Computed values

PaFeH6 (space group R-3m, #166); hybrid DFT (HSE06); maximum absolute local magnetic moment on Pa (atomic-sphere integration): 0.81 Bohr magnetons
VNiSb (space group P4/nmm, #129); DFT (r2SCAN); formation energy per atom: -0.3 eV/atom
MgTe (space group F-43m, #216); r2SCAN and r2SCAN+rVV10; optical dielectric constant: 4.96; ionic dielectric constant: 2.24; index of refraction: 2.23; optical anisotropy Δn: 0.000; below-gap reflectance: 0.145; electronic polarizability volume: 9.08 Å³ per formula unit
Nd3Lu3CrSbTe (space group P-6, #174); DFT (PBEsol) (remark: 4f moments left out); net magnetic moment μ: 0.0 μB per atom